{"formula": "Zr2C", "sg": "P-31m", "xc": "DFT-PBEsol", "unit cell volume [Å³]": 148.7, "number of formula units Z": 3}
{"formula": "CrMn2Rh", "sg": "P4/mmm", "xc": "DFT-r2SCAN", "unit cell volume (4 atoms) [Å³]": 55.64, "volume per atom [Å³]": 13.91}
{"formula": "TiNi3", "sg": "P63/mmc", "xc": "MEAM (force field)", "unit cell volume (8 atoms) [Å³]": 96.56}
{"formula": "Co3AuN", "sg": "Pm-3m", "xc": "PET-OMat-S (machine-learned potential)", "unit cell volume (Z = 1) [Å³]": 56.43}
{"formula": "Cs6AgAu3I2", "sg": "C2", "xc": "DFT-r2SCAN", "unit cell volume [Å³]": 1275, "number of formula units Z": 2}
{"formula": "FrRb2VTe4", "sg": "I-42m", "xc": "DFT-r2SCAN", "unit cell volume (Z = 2) [Å³]": 721.4, "volume per atom [Å³]": 45.09}
{"formula": "Ba5SrS2Se4", "sg": "C2/m", "xc": "DFT-HSE06", "unit cell volume [Å³]": 823.9, "number of atoms in the cell": 24}
{"formula": "hexagonal VB2", "xc": "DFT-r2SCAN", "unit cell volume [Å³]": 23.32, "number of atoms in the cell": 3}
{"formula": "KTlCrO3", "sg": "Cmcm", "xc": "PBE+U", "unit cell volume (Z = 4) [Å³]": 450.5}
{"formula": "Al2PSb", "sg": "R3m", "xc": "HISS+SOC", "unit cell volume (hexagonal axes) [Å³]": 586.1, "number of formula units Z": 6}
{"formula": "ZnScGaZrN4", "sg": "R3m", "xc": "DFT-r2SCAN", "unit cell volume (hexagonal axes, Z = 3) [Å³]": 283.9, "volume per atom [Å³]": 11.83}
{"formula": "LaBi7In8O24", "sg": "P1", "xc": "r²SCANh", "unit cell volume [Å³]": 559.2, "number of atoms in the cell": 40, "volume per atom [Å³]": 13.98}
{"formula": "LiPbN", "sg": "P63mc", "xc": "mBEEF", "unit cell volume (Z = 2) [Å³]": 101.6}
{"formula": "GeSi3", "sg": "R-3m", "xc": "r²SCAN+rVV10", "unit cell volume (hexagonal axes) [Å³]": 494.5, "number of atoms in the cell": 24}
{"formula": "1T-HfS2", "xc": "r²SCAN+rVV10", "unit cell volume (Z = 1) [Å³]": 66.73}
{"formula": "BaTiF5", "sg": "P212121", "xc": "DFT-r2SCAN", "unit cell volume [Å³]": 409.6, "number of atoms in the cell": 28}